First-principles data

YMgAl (P63/mmc) was studied in r2SCAN meta-GGA, where its energy above hull (E$_{hull}$) equals 45 meV/atom, its atomization energy per atom equals 3.46 eV per atom, its total density of states (TDOS) at E$_{F}$ equals 0.26 per eV per atom, its band value of the electronic specific heat coefficient equals 1.80 mJ/(mol K²) and its crystal density equals 3.38 g/cm3.